{"compound": "Ba2Ag6Ga3", "space_group": "P-62m", "method": "r²SCAN", "EFG V_zz (Ba) [×10²¹ V/m²]": -3.65, "η of the EFG at Ba": 0.00, "magnitude of the Ba quadrupole coupling constant [MHz]": 20.8, "Ba NQR frequency ν_NQR (highest line) [MHz]": 10.4, "EFG V_zz (Ga) [×10²¹ V/m²]": -0.99, "η of the EFG at Ga": 0.74}